Computed values

P63/mmc YSF(10-10) on F-43m ZnSe(110)
functional: r²SCAN+rVV10 with HSE06 band edges
valence band offset ΔEv (positive if lower in ZnSe): -0.73 eV
conduction band offset ΔEc (positive if lower in ZnSe): 0.46 eV

Fm3̄m MgO (100)/P3̄m1 La₂O₂Se (011̄1) junction, lattice match 2
functional: r²SCAN+rVV10 with HSE06 band edges
valence band offset ΔEv (positive if lower in La₂O₂Se): -1.14 eV
conduction band offset ΔEc (positive if lower in La₂O₂Se): 2.29 eV

Fm3̄m CaSe (100)/Pm3̄m BaSnO₃ (100) junction
functional: r²SCAN+rVV10 with HSE06 band edges
valence band offset ΔEv (positive if lower in BaSnO₃): 2.48 eV
conduction band offset ΔEc (positive if lower in BaSnO₃): 2.74 eV

Fm3̄m BaF₂ (110)/I4̄2d AgGaTe₂ (110) junction
functional: r²SCAN+rVV10 with HSE06 band edges
valence band offset ΔEv (positive if lower in AgGaTe₂): -4.57 eV
conduction band offset ΔEc (positive if lower in AgGaTe₂): 3.20 eV